DFT results

When magnesium indium telluride (I-42m, No. 121) is calculated with DFT-HSE06, the cell volume is 503.0 Å³ and the number of atoms in the cell is 14.
We ran DFT (LDA) on AlBa₃O (Pm-3m, No. 221) and found that its cell volume V (5 atoms) is 153.0 Å³.